First-principles data

According to DFT (r2SCAN), NaTiO(AsO4) [P2_1/c] has an rms displacement of Na along the a axis at 298 K of 0.129 angstrom, an rms displacement of Na along the b axis at 298 K of 0.094 angstrom, an rms thermal displacement of Na atoms parallel to c at 298 K of 0.177 angstrom, an rms displacement of Ti along the a axis at 298 K of 0.075 angstrom, an rms displacement of Ti along the b axis at 298 K of 0.072 angstrom and an rms thermal displacement of Ti atoms parallel to c at 298 K of 0.065 angstrom.
According to DFT (LDA), GaAl6As7 [R3m] has a V/N of 22.3 Å³ per atom.
At the DFT (r2SCAN) level, AgCrHfS4 [P2/m] shows a total magnetic moment per atom of 0.00 μB/atom.
At the DFT (r2SCAN) level, La6Mg2CO [Fm-3m] shows an elastic stiffness constant C11 of 96.8 GPa, an elastic stiffness constant C12 of 32.7 GPa and an elastic stiffness constant C44 of 31.6 GPa.
According to DFT (r2SCAN), AgAlCl3Br [P1] (lattice fixed to that of AgGaCl3Br) has an ε(0) of 4.8.
At the r2SCAN+rVV10 level, RbYCl4 [C2/c] shows a conduction-band density-of-states effective mass of 5.6 m0, a N_c at 300 K of 3.3e+20 cm⁻³, an energy offset of the second conduction band from the first of 0.11 eV, a hole effective mass m_h* of 3.7 m0, a hole density-of-states effective mass of 4.3 m0 and an effective DOS N_v (T = 300 K) of 2.3e+20 cm⁻³.
According to r2SCAN+U, a substitutionally disordered alloy of Ni0.25Mn0.75TiO3 [R-3] has a V/N of 10.7 Å³ per atom.
At the SevenNet-l3i5 (machine-learned potential) level, Ba2CrTeO6 [Fm-3m] (remark: without LO-TO splitting) shows a highest-frequency Γ mode without LO–TO splitting of 531 cm-1.
According to rev-vdW-DF2, HfZr2VSe8 [P2/m] has a density of 6.096 g cm⁻³, an average nearest-neighbour interatomic distance of 2.623 angstrom, an a-axis lattice constant of 6.359 angstrom, a b-axis length of 3.673 angstrom, a unit-cell edge length c of 12.17 angstrom and an angle between the a and c axes of the conventional cell of 90.06 °.
According to DFT (r2SCAN), Sc8Ag2In [C2/m] has a N_3d(E_F) of Sc in states/(eV·Sc atom) of 0.82, a N_4d(E_F) of Ag in states/(eV·Ag atom) of 0.048, a N_5s(E_F) of In in states/(eV·In atom) of 0.012 and a N_5p(E_F) of In in states/(eV·In atom) of 0.24.
At the DFT (PBEsol) level, Ni2AuCu [Cmmm] shows a lowest ω_opt(Γ) (< 0 if imaginary) of 79.28 cm-1.
At the r2SCAN+rVV10 level, rock salt-structured zirconium nitride (001) with a copper (001) overlayer shows an interfacial work of separation of 2.37 J m-2, an effective work of adhesion min(W_sep, 2γ_metal) of 2.37 J m-2, a wetting angle θ of 80.0 ° and an interface distance d_int of 2.34 angstrom.
According to r2SCAN+rVV10 with HSE06 band edges, an O substitutional on S in Ta2Sb2S7 [Imm2] (Wyckoff position 4d (0, 0.11, 0.85), growth conditions most favorable for the defect) has a defect formation energy of the +2 charge state for E_F at the valence band edge of 1.17 eV, a defect formation energy of the +1 charge state for E_F at the valence band edge of 0.84 eV and a defect formation energy of the 0 charge state for E_F at the valence band edge of 0.85 eV.
At the PBEsol+SOC level, Si2Ge3C [Imm2] shows a density of states N(E) averaged over approximately E_F ± 0.2 eV of 0.044 states/eV per atom.
At the DFT (r2SCAN) level, the (10-17) surface of Ta6C3N [R3] shows a surface formation energy of 3.10 J m-2.
According to r2SCAN+rVV10, K2Sb2Te3S [P1] has a hull distance of 35 meV per atom, a crystal binding energy relative to isolated atoms of 2.89 eV/atom, a density of 4.31 g cm⁻³ and a spin-orbit-corrected formation energy per atom of -0.635 eV/atom.
At the DFT (r2SCAN) level, CuZrTiSe4 [Imma] shows a modulus of rigidity of 29.7 GPa, a Young's modulus (Y) of 78.7 GPa, a Poisson's coefficient ν of 0.32, a density of 5.55 g cm⁻³, a bulk modulus of elasticity of 74.2 GPa and a Ranganathan–Ostoja-Starzewski anisotropy index of 0.11.
According to hybrid DFT (HSE06), ScVO3 [R-3] (remark: the magnetic order is undecided) has a total magnetic moment per atom of 0.00 μB/atom.
At the DFT (r2SCAN) level, NbMo3 [Fm-3m] shows a modulus of rigidity of 107 GPa, a Young's modulus (Y) of 280 GPa, a Poisson's coefficient ν of 0.31, a density of 9.80 g cm⁻³, a bulk modulus of elasticity of 249 GPa and a Ranganathan–Ostoja-Starzewski anisotropy index of 0.43.
According to r2SCAN+U, TlZn2PuCl8 [R-3] has a hull distance of 50 meV per atom and a density of 4.32 g cm⁻³.
According to r2SCAN with HSE06 band edges, a N substitutional on O in La2Zn2O5 [Pnma] (Wyckoff position 4c at (0.4, 0.25, 0.88)) (remark: further charges may be stable) has a zero-phonon line for electron capture in charge state 0 of 3.09 eV, a Franck–Condon relaxation energy on electron trapping by the 0 charge state of 0.74 eV, a mean energy of the phonons coupled to electron capture by a center of charge 0 of 51 meV, a lower bound on the Huang–Rhys factor S for electron capture in charge state 0 of 14.6, a classical activation energy for non-radiative electron capture by a centre of charge 0 of 1.85 eV and a luminescence peak if a centre of charge 0 captures an electron radiatively of 2.35 eV.
According to DFT (r2SCAN), the 57Fe nuclear gamma resonance (NGR) spectrum of HfTiFe2Rh2Al2 [P-4m2] has a Fe isomer shift relative to α-Fe of 0.24 mm/s, an electric quadrupole splitting at the iron nucleus of -0.05 mm/s, a V_zz(Fe) of -0.29 ×10²¹ V/m² and a (V_xx − V_yy)/V_zz at the Fe site of 0.77.
According to r2SCAN+U, SrMoF6 [P312] has a V/N of 16.9 Å³ per atom.
At the evGW0@r2SCAN level, CsInCdCl6 [P312] shows a computed E_g (direct) of 6.742 eV.
At the DFT (r2SCAN) level, Mo3PtN [Pm-3m] shows a minimum molybdenum–nitrogen bond distance d_min of 2.04 angstrom and a minimum molybdenum–platinum bond distance d_min of 2.88 angstrom.
According to DFT (r2SCAN), BaSr3Zn [Pm-3m] has a DOS spin polarization at E_F of -73 %.
At the DFT (r2SCAN) level, SrMnHf2N4 [Cmcm] shows a largest magnetic moment from the spin density integrated over an atomic sphere of 3.10 μB.
According to r2SCAN with HSE06 band edges, a Nb substitutional on W in wolframite-type magnesium wolframate has an emission FWHM at 300 K for electron capture in charge state 0 of 0.65 eV.
According to r2SCAN+U, Fe5Nb(PO4)6 [P1] has a total magnetic moment per atom of 0.14 μB/atom.
According to r2SCAN + SOC, CB electrons in AgCuHgGeSe4 [I-4] (remark: The undoped crystal's own electrons and holes change the coefficient by 10 μV/K or more up to 10¹⁸ per cm³ at 300 K, up to 10¹⁹ at 600 K and up to 10¹⁹ at 900 K, and the second set's often at heavier doping and lower temperature too. Those values hang on the gap, and on giving electrons and holes the same relaxation time. r2SCAN can close a real gap) has a (S²σ/τ)_max at T = 300 K of 3.5 ×10¹⁰ W/(m K² s), a (S²σ/τ)_max at T = 600 K of 12 ×10¹⁰ W/(m K² s) and a (S²σ/τ)_max at T = 900 K of 24 ×10¹⁰ W/(m K² s).
According to DFT (r2SCAN), La4IrIn [C2/c] has a total magnetic moment per atom of 0.10 μB/atom.
According to r2SCAN+rVV10, I41/amd YSi2(001) on Fm-3m ScSe(100) has an interfacial work of separation of 1.48 J m-2, a shortest interatomic distance across the interface of 2.76 angstrom and a CPD of 1.49 eV.